{"compound": "CuMn2V3(PO4)6", "space_group": "#1", "method": "r2SCAN+U", "shear modulus [GPa]": 46.3, "E-modulus [GPa]": 124, "ν": 0.34, "density [g/cm^3]": 3.42, "B [GPa]": 130, "universal anisotropy index A^U": 1.1}
{"compound": "CaMg4Ir", "space_group": "#51", "method": "r2SCAN", "ΔEf [eV atom⁻¹]": -0.27}
{"compound": "LiNi8Si2", "space_group": "#71", "system": "u: 8.4, double counting: fixed, bands: pbesol, kelvin: 600", "method": "PBEsol+DMFT at 600 K with U = 8.4 eV and a fixed double counting", "proportion of states on the magnetic ions at the poorer edge of the DMFT band gap, defined as 0 if the gap is absent or set by a broad band [%]": 0.00}
{"compound": "Rb2AcPuS4", "space_group": "P2/m", "method": "r2SCAN+rVV10", "me* [mₑ]": 7.30}
{"compound": "Co4Ga3Ge", "space_group": "#123", "system": "+1% strain applied along the [110] axis", "method": "PET-OMat-S (machine-learned potential)", "min. optical phonon freq. at Γ (imag. as negative) [cm^-1]": 70.06}
{"compound": "CrGa12", "space_group": "#204", "method": "HSE06", "ΔEf [eV atom⁻¹]": 0.10}
{"compound": "CdAl3(BO3)4", "space_group": "#155", "method": "r2SCAN", "Vzz(Cd) [×10²¹ V/m²]": -2.05, "asymmetry parameter η of the Cd EFG tensor": 0.00, "Vzz(Al) [×10²¹ V/m²]": 0.86, "asymmetry parameter η of the Al EFG tensor": 0.31, "modulus of the aluminum nuclear quadrupole coupling e²Qq/h [MHz]": 3.06, "highest ν_NQR(Al) [MHz]": 0.900}
{"compound": "AuGeTeO6", "space_group": "#15", "method": "r2SCAN", "elastic constant C46 [GPa]": -8.5}
{"compound": "HgCd3Se4", "space_group": "#215", "method": "r2SCAN+rVV10", "highest AO figure of merit for longitudinal acoustic waves [10⁻¹⁵ s³/kg]": 27.99, "max. Brillouin FOM (n⁷p²/ρv) [10⁻⁹ m² s/kg]": 346.9, "mean refractive index change per unit pressure [10⁻³ per GPa]": -14.95, "stress-optical constant C_max [per TPa]": 23.71}
{"compound": "ThCr2B6", "space_group": "Immm", "system": "electrons", "method": "r2SCAN + spin-orbit coupling", "remark": "The undoped crystal's own electrons and holes change the coefficient by 10 μV/K or more up to 10²¹ per cm³ at 300 K, up to 10²¹ at 600 K and up to 10²¹ at 900 K, and the second set's often at heavier doping and lower temperature too. Those values, of which some even have their sign reversed, hang on the overlap, and on giving electrons and holes the same relaxation time. r2SCAN can close a real gap", "thermopower S with 1e+18 carriers/cm³ at 900 K [uV/K]": 15, "thermopower S with 1e+19 carriers/cm³ at 900 K [uV/K]": 15, "thermopower S with 1e+20 carriers/cm³ at 900 K [uV/K]": 15, "thermopower S with 1e+21 carriers/cm³ at 900 K [uV/K]": 12}
{"compound": "PuZn2", "space_group": "Fd-3m", "method": "r2SCAN", "Fermi-level density of states g(EF) in the presence of SOC [per eV per atom]": 0.93}
{"compound": "K2NaMnO4", "space_group": "Fddd", "system": "(111) surface, ending in O over K and MnO, from the bulk band edges", "method": "r2SCAN+U", "conduction band minimum below the vacuum level [eV]": 2.43}
{"compound": "GaTiN", "space_group": "#64", "method": "r2SCAN", "magnetization M [μB/atom]": 0.00}
{"compound": "YRuGa2", "space_group": "#11", "method": "r2SCAN", "Drude plasma frequency [eV]": 3.48, "RMS Fermi velocity [×10⁵ m/s]": 4.17, "ρλ [×10⁻¹⁶ Ω m²]": 17.8, "minimum unscreened plasma frequency [eV]": 3.01, "maximum plasma frequency [eV]": 4.18, "ρ0λ along the best axis [×10⁻¹⁶ Ω m²]": 12.2}
{"compound": "Th5Ni6", "space_group": "Cmmm", "method": "r2SCAN", "bulk elastic modulus [GPa]": 100}
{"compound": "Rb3NpO4(OH)2·3H2O", "space_group": "#15", "method": "r2SCAN", "energy above hull (E_hull) [meV per atom]": 0.0, "E_coh [eV atom⁻¹]": 4.08, "density [g/cm^3]": 4.08, "formation energy with SOC [eV atom⁻¹]": -1.674}